r2SCAN gives BiWSbO6 [C2] (remark: without LO-TO splitting) a top zone-centre optical mode of 1005 cm^-1. HSE06 gives an Ag dopant on a Cd site in wurtzite CdSe (remark: further charges may be stable) a zero-phonon line energy E_ZPL for capture of an electron by the defect with charge 0 of 1.16 eV, a Franck–Condon shift for electron capture at charge 0 of 0.15 eV, an E_em (radiative e⁻ capture, initial charge 0) of 1.01 eV and an emission bandwidth at 300 K for electron capture by a center of charge 0 of 0.21 eV. r2SCAN+SOC gives FeNi12As3 [#123] a spin-only magnetisation of 0.59 T. HSE06+SOC gives hole transport in AgCuCdSiSe4 [#82] a S at carrier concentration 1e+18 cm⁻³ and T = 600 K of 657 μV K⁻¹, a S at carrier concentration 1e+19 cm⁻³ and T = 600 K of 461 μV K⁻¹, a S at carrier concentration 1e+20 cm⁻³ and T = 600 K of 278 μV K⁻¹ and a S at carrier concentration 1e+21 cm⁻³ and T = 600 K of 138 μV K⁻¹. r2SCAN gives the 119Sn Mössbauer parameters of Zr6PtSn2 [#189] a tin isomer shift referenced to SnO2 or CaSnO3 of 1.70 mm/s, a quadrupole splitting (QS) at the Sn site of -1.09 mm/s, an EFG V_zz (Sn) of 13.1 ×10²¹ V/m² and an EFG asymmetry parameter η at the Sn site of 0.00. r2SCAN predicts that the (01-11) surface of Ba3LaAgMn2O9 [P321] has a surface energy per unit area of 0.94 J/m^2. r2SCAN gives MgCo6Ge6 [#71] a Co 3d projected DOS at the Fermi level (states/eV per Co atom) of 0.44, a Ge 4s projected DOS at the Fermi level (states/eV per Ge atom) of 0.014 and a Ge 4p projected DOS at the Fermi level (states/eV per Ge atom) of 0.14. r2SCAN gives Sr2PaNpO8 [#10] a ΔE(VB1–VB2) of 0.05 eV.